Simulation summary

Crystal, Symmetry, Case, Functional, Result
V6FePd, Pm-3, -, DFT-r2SCAN, occupation n_3d per V atom 4.0; centroid of the occupied V 3d PDOS (EF = 0) -1.72 eV; occupation n_3d per Fe atom 6.8; centroid of the occupied Fe 3d PDOS (EF = 0) -2.45 eV; occupation n_4d per Pd atom 9.0; centroid of the occupied Pd 4d PDOS (EF = 0) -4.79 eV
Bi3Ba5Cl, "I4/mcm, #140", -, r2SCAN+rVV10, EFG Vzz (Cl) 0.26 ×10²¹ V/m²; asymmetry parameter η of the Cl EFG tensor 0.00; Cl NQCC (absolute value) 0.508 MHz; frequency of the uppermost Cl NQR line 0.254 MHz
SnTi3O7, "P2_1/m, #11", electrons as charge carriers, HSE06+SOC, "S (300 K, doping 1e+18 cm⁻³) -707 uV/K; S (300 K, doping 1e+19 cm⁻³) -509 uV/K; S (300 K, doping 1e+20 cm⁻³) -310 uV/K; S (300 K, doping 1e+21 cm⁻³) -121 uV/K"
Mo2Nb2Ba3O12, "Fdd2, #43", "double counting: following, bands: r2scan, kelvin: 600", r2SCAN+DMFT at 600 K, magnetic-ion share of the DMFT DOS at the gap edge where that share is smaller (0 if gapless or if a wide band sets the gap) 0.00 %
Al5P2AsBi2, "I-4m2, #119", -, HISS, calculated band-gap energy 1.18 eV
RhLaP, "P6_3/mmc, #194", -, DFT-PBEsol, ΔEf -1.26 eV per atom
Mn3IBr7, "Cm, #8", -, r2SCAN+U+rVV10, density of states at the Fermi level with spin-orbit coupling 0.54 per eV per atom
In3Pt4CaSr2, "P-4m2, #115", -, DFT-r2SCAN, calculated Eg^SOC 0.00 eV